DFT results

According to r2SCAN, with independent particles, Re$_{3}$TcRu$_{2}$B$_{9}$ (P3m1, trigonal) has a k (film, λ = 248 nm) of 2.27 and a real part of the film's complex refractive index at 248 nm of 3.02.
At the r2SCAN+rVV10 with the gap of HSE06, with independent particles level, AgBi4Cu3O4Se4 (P-42m) shows a k (film, λ = 248 nm) of 1.85 and a real part of the film's complex refractive index at 248 nm of 2.77.
At the r2SCAN, with independent particles level, LiSn$_{4}$Se$_{8}$ (F$\bar{4}$3m, cubic) shows a k (film, λ = 248 nm) of 2.02 and a real part of the film's complex refractive index at 248 nm of 3.14.
According to r2SCAN+U with the gap of HSE06, with independent particles, delafossite cuprous ferrite has a k (film, λ = 248 nm) of 1.52 and a real part of the film's complex refractive index at 248 nm of 2.52.
At the r2SCAN, with independent particles level, GdCdGa (P$\bar{6}$2m, hexagonal) shows a k (film, λ = 248 nm) of 2.28 and a real part of the film's complex refractive index at 248 nm of 1.48.